magnesium oxide (100) covered by monoclinic gallium oxide (100) by r2SCAN+rVV10 -> work of separation 2.06 J/m², shortest distance across 2.05 Å, interface dipole 1.34 eV
tungsten carbide (10-10) covered by tantalum carbide (100), lattice match 2 by r2SCAN+rVV10 -> work of separation 2.67 J/m², shortest distance across 1.44 Å, contact potential -1.90 eV
Pmmn RuB2(110) on C2/m MgMoO4(110) by r2SCAN+rVV10 (remark: this method failed a lab check: work of separation) -> work of separation 0.710 J/m²
indium germanate (110) covered by titanium dioxide (100) [P42/mnm] by r2SCAN+rVV10 -> work of separation 0.934 J/m², shortest distance across 1.92 Å, interface dipole 0.224 eV